Within r2SCAN meta-GGA, ordered U₂Zr₀.₅Ti₀.₅ in #47 is found to have a unit cell volume of 116.9 Å³ and a number of atoms in the cell of 6. InAuMg₄ in #97 was studied in r2SCAN meta-GGA, where its volume of the unit cell (Z = 2) equals 260.3 Å³. Within GGA-PBEsol, SrCaAuP in F-43m is found to have a cell volume (Z = 4) of 378.9 Å³. Nb₂Al₂Sr₃BaO₁₂ in #107 was studied in SevenNet-l3i5 (machine-learned potential), where its cell volume V equals 508.9 Å³ and its number of formula units Z equals 2.